Calculated properties

formula & space group & case & theory & remark & result \\
\hline
rhombohedral Ni$_{15}$O$_{16}$ (nickel oxide) & R-3m, no. 166 & - & r2SCAN+U & - & theoretical energy gap for the semiconducting spin direction 2.87 eV \\
tetragonal BaMgAsF & P4/nmm, no. 129 & Cr at the Mg position (CrMg), in the growth that favours it most & r2SCAN with HSE06 band edges & - & defect formation enthalpy with the Fermi energy at midgap 0.50 eV \\
Mg2HgS3 & Fdd2 & Li on Mg's site, site 16b at 0.0 0.17 0.5, in the growth that favours it most & r2SCAN with HSE06 band edges & - & formation energy in the +1 charge state with the Fermi level at the valence band maximum 0.60 eV; formation energy in the 0 charge state with the Fermi level at the valence band maximum 1.16 eV; formation energy in the -1 charge state with the Fermi level at the valence band maximum 1.74 eV \\
orthorhombic intermetallic MnPt$_{3}$Pd & Imm2, no. 44 & - & HSE06 & not the ground state & density of states within about 0.2 eV of the Fermi energy 0.468 states/eV per atom; DOS spin polarization near E$_{F}$ -46.65 %; largest atomic spin magnetic moment 4.377 μB \\
triclinic C$_{13}$H$_{9}$N$_{3}$O$_{6}$S$_{2}$ & P-1, no. 2 & - & r²SCAN & - & r2SCAN-calculated gap in the absence of spin-orbit effects 1.63 eV \\
tetragonal Zn$_{3}$MnFe$_{8}$O$_{16}$ (zinc manganese iron oxide) & P-4m2, no. 115 & - & r2SCAN+U & - & ratio of bulk modulus to shear modulus 2.50; longitudinal sound velocity 7.30 km s⁻¹; v$_{t}$ 3.73 km s⁻¹; mean sound velocity v$_{m}$ 4.18 km s⁻¹; Debye temperature 562 K; κ$_{min}$ 1.7 W/mK \\
tetragonal Np$_{2}$O$_{2}$Te & I4/mmm, no. 139 & - & HSE06 & - & theoretical lowest direct bandgap 2.26 eV \\
In0.375Ga0.625As0.8125Sb0.1875/Al0.75Ga0.25As0.4375Sb0.5625 on InP(001) & - & - & HSE06 with spin–orbit coupling & - & CBO (second layer − the first layer) 0.907 eV; VBO (first layer − the second layer) 0.0729 eV; theoretical band gap of the first layer 0.505 eV; theoretical band gap of the second layer 1.49 eV \\
monoclinic Li$_{2}$Cr$_{3}$WO$_{8}$ (lithium chromium tungsten oxide) & Cc, no. 9 & - & r2SCAN+U & - & m$_{h}$* along b 1.8 mₑ; hole eff. mass (20° from c) 2.0 mₑ; valence-band hole effective mass at an angle of 20° to the reciprocal axis a* 4.6 mₑ \\
tetragonal intermetallic Sr$_{2}$Pt$_{4}$Zn$_{3}$Sn & P-4m2, no. 115 & - & r²SCAN & - & incompressibility 100 GPa \\
Gd2S3-type Y2O3 & Pnma & interstitial O, in the growth that favours it most & r2SCAN with HSE06 band edges & further charges may be stable & formation energy in the 0 charge state with the Fermi level at the valence band maximum 2.51 eV; formation energy in the -2 charge state with the Fermi level at the valence band maximum 5.93 eV \\
monoclinic Ag$_{2}$ZrF$_{7}$ (silver zirconium fluoride) & C2/c, no. 15 & - & r²SCAN & elastically unstable & elastic constant C$_{11}$ 198 GPa; elastic constant C$_{12}$ 87.5 GPa; elastic constant C$_{13}$ 35.2 GPa; elastic constant C$_{22}$ 125 GPa; elastic constant C$_{23}$ 40.4 GPa; elastic constant C$_{33}$ 97.4 GPa \\